{"formula": "MnO3Cl", "sg": "Cmc2_1", "xc": "rVV10", "cell volume V (20 atoms) [Å³]": 333.3, "volume per atom [Å³]": 16.67}
{"formula": "ZnAgCd2Sr", "sg": "Fmm2", "xc": "MACE-MPA-0 (machine-learned potential)", "cell volume V [Å³]": 498.2, "number of formula units Z": 4}
{"formula": "La4Te2I3", "sg": "P-3m1", "xc": "r2SCAN+rVV10", "cell volume V [Å³]": 329.8, "number of atoms in the cell": 9}
{"formula": "ZrYO2", "sg": "P4/mmm", "xc": "PBEsol", "cell volume V (4 atoms) [Å³]": 50.08}
{"formula": "SnCa2N", "sg": "Cmcm", "xc": "r²SCAN", "cell volume V [Å³]": 346.9, "number of atoms in the cell": 16}
{"formula": "wurtzite CdS", "sg": "P63mc", "xc": "r²SCAN", "cell volume V [Å³]": 101.3, "number of atoms in the cell": 4}
{"formula": "delafossite copper(I) ferrite", "xc": "r2SCANh", "cell volume V (hexagonal axes) [Å³]": 135.6, "number of atoms in the cell": 12, "volume per atom [Å³]": 11.30}
{"formula": "C7H7ClO4", "sg": "P-1", "xc": "PET-OMat-S+D3(BJ) (machine-learned potential)", "cell volume V [Å³]": 382.6, "number of atoms in the cell": 38, "volume per atom [Å³]": 10.07}